compound  symmetry  functional  result
monoclinic Au8Sn2Bi  C2/m, No. 12  r²SCAN  formation energy relative to the convex hull 69 meV atom⁻¹; E_coh per atom 3.27 eV/atom; total density of states (TDOS) at EF 0.37 per eV per atom; bare electronic specific heat coefficient γ 9.7 mJ/(mol K²); ρ 14.63 g/cm³; formation energy E_f calculated with spin–orbit coupling (SOC) 0.031 eV/atom
NaSrB12  Fm-3m  r²SCAN  formation energy relative to the convex hull 6 meV atom⁻¹; E_coh per atom 5.82 eV/atom; total density of states (TDOS) at EF 0.11 per eV per atom; bare electronic specific heat coefficient γ 3.5 mJ/(mol K²); ρ 2.76 g/cm³
triclinic Ag2AuSn2  P-1, No. 2  r²SCAN  formation energy relative to the convex hull 79 meV atom⁻¹; E_coh per atom 3.12 eV/atom; total density of states (TDOS) at EF 0.31 per eV per atom; bare electronic specific heat coefficient γ 3.70 mJ/(mol K²); ρ 9.77 g/cm³; formation energy E_f calculated with spin–orbit coupling (SOC) 0.022 eV/atom
tetragonal NiRhSn4  P4/mmm, No. 123  r²SCAN  formation energy relative to the convex hull 0.0 meV atom⁻¹; E_coh per atom 4.13 eV/atom; total density of states (TDOS) at EF 0.38 per eV per atom; bare electronic specific heat coefficient γ 5.34 mJ/(mol K²); ρ 8.54 g/cm³; formation energy E_f calculated with spin–orbit coupling (SOC) -0.272 eV/atom
Y3SiO  Pnma  r²SCAN  formation energy relative to the convex hull 76 meV atom⁻¹; E_coh per atom 5.61 eV/atom; total density of states (TDOS) at EF 0.29 per eV per atom; bare electronic specific heat coefficient γ 3.45 mJ/(mol K²); ρ 4.96 g/cm³
orthorhombic ScPd6In5  Cmmm, No. 65  r²SCAN  formation energy relative to the convex hull 4 meV atom⁻¹; E_coh per atom 4.06 eV/atom; total density of states (TDOS) at EF 0.33 per eV per atom; bare electronic specific heat coefficient γ 9.4 mJ/(mol K²); ρ 9.98 g/cm³
Y3Fe2Co7  R-3m  r²SCAN  formation energy relative to the convex hull 41 meV atom⁻¹; E_coh per atom 4.68 eV/atom; total density of states (TDOS) at EF 0.63 per eV per atom; bare electronic specific heat coefficient γ 17.8 mJ/(mol K²); ρ 7.38 g/cm³
hexagonal Y4C2TeS  P-6m2, No. 187  r²SCAN  formation energy relative to the convex hull 23 meV atom⁻¹; E_coh per atom 5.91 eV/atom; total density of states (TDOS) at EF 0.13 per eV per atom; bare electronic specific heat coefficient γ 2.40 mJ/(mol K²); ρ 5.39 g/cm³; formation energy E_f calculated with spin–orbit coupling (SOC) -1.291 eV/atom
orthorhombic Au2InSb  Amm2, No. 38  r²SCAN  formation energy relative to the convex hull 57 meV atom⁻¹; E_coh per atom 3.06 eV/atom; total density of states (TDOS) at EF 0.36 per eV per atom; bare electronic specific heat coefficient γ 3.44 mJ/(mol K²); ρ 11.94 g/cm³; formation energy E_f calculated with spin–orbit coupling (SOC) -0.110 eV/atom
triclinic Fe2Ni4Al27  P1, No. 1  r²SCAN  formation energy relative to the convex hull 2 meV atom⁻¹; E_coh per atom 4.04 eV/atom; total density of states (TDOS) at EF 0.24 per eV per atom; bare electronic specific heat coefficient γ 19.1 mJ/(mol K²); ρ 3.64 g/cm³
Ca2Ni3RhAs4  P-4m2  r²SCAN  formation energy relative to the convex hull 25 meV atom⁻¹; E_coh per atom 4.25 eV/atom; total density of states (TDOS) at EF 0.55 per eV per atom; bare electronic specific heat coefficient γ 12.9 mJ/(mol K²); ρ 6.60 g/cm³
triclinic Y5Cu3  P-1, No. 2  r²SCAN  formation energy relative to the convex hull 50 meV atom⁻¹; E_coh per atom 4.17 eV/atom; total density of states (TDOS) at EF 0.99 per eV per atom; bare electronic specific heat coefficient γ 18.72 mJ/(mol K²); ρ 5.27 g/cm³